Calculated properties

Rb4As2O7 (C2) / HSE06 / calculated band gap: 5.5 eV
CoCu2S3 (Pmmn), uniaxial ε_[001] = +1%, ε⊥ = 0 / PBEsol+DMFT / calculated band gap: 0.0 eV